monoclinic Mo2NbTa8 (space group C2/m); DFT-r2SCAN; total DOS at the Fermi energy calculated with SOC: 1.01 per eV per atom
rhombohedral Pu3HgNa4S8 (space group R-3m); DFT-r2SCAN; total DOS at the Fermi energy calculated with SOC: 0.67 per eV per atom
Pd4Cu3Au2 (space group C2/m); DFT-r2SCAN; total DOS at the Fermi energy calculated with SOC: 0.48 per eV per atom
rhombohedral IrLa2Ca (space group R3m); DFT-r2SCAN; total DOS at the Fermi energy calculated with SOC: 0.95 per eV per atom; binding energy per atom relative to free atoms (SOC included): 4.51 eV per atom
orthorhombic Zn6PtIr (space group Fmmm); DFT-r2SCAN; total DOS at the Fermi energy calculated with SOC: 0.32 per eV per atom; binding energy per atom relative to free atoms (SOC included): 2.79 eV per atom
monoclinic W2Yb2C3 (space group C2/m); DFT-r2SCAN; total DOS at the Fermi energy calculated with SOC: 1.62 per eV per atom
tetragonal CuTl2CsBr5 (space group I4/mcm); r2SCAN+rVV10; total DOS at the Fermi energy calculated with SOC: 0.41 per eV per atom
tetragonal Al4Ta2Hf (space group I4/mmm); DFT-r2SCAN; total DOS at the Fermi energy calculated with SOC: 0.21 per eV per atom; binding energy per atom relative to free atoms (SOC included): 5.43 eV per atom
tetragonal BiNi2Ho5 (space group I4/mcm); DFT-r2SCAN; total DOS at the Fermi energy calculated with SOC: 0.79 per eV per atom
monoclinic Cr2Ta2C3 (space group C2/m); DFT-r2SCAN; total DOS at the Fermi energy calculated with SOC: 0.35 per eV per atom; binding energy per atom relative to free atoms (SOC included): 6.80 eV per atom
trigonal PdLaSbH (space group P3m1); DFT-r2SCAN; total DOS at the Fermi energy calculated with SOC: 0.21 per eV per atom
cubic InAu2Ca (space group Fm-3m); DFT-r2SCAN; total DOS at the Fermi energy calculated with SOC: 0.36 per eV per atom
monoclinic BiHgSr2P (space group P2_1/m); r2SCAN+rVV10; total DOS at the Fermi energy calculated with SOC: 0.002 per eV per atom
orthorhombic In6Ir6Ca (space group Immm); DFT-r2SCAN; total DOS at the Fermi energy calculated with SOC: 0.68 per eV per atom
rhombohedral Pa3Tl4LiSe8 (space group R-3m); r2SCAN+rVV10; total DOS at the Fermi energy calculated with SOC: 0.37 per eV per atom
cubic SnMg23Y6 (space group Fm-3m); DFT-r2SCAN; total DOS at the Fermi energy calculated with SOC: 0.55 per eV per atom